AM05 predicts that MgAu2Al (P4/mmm) has a unit cell volume of 66.57 Å³ and a number of formula units Z of 1.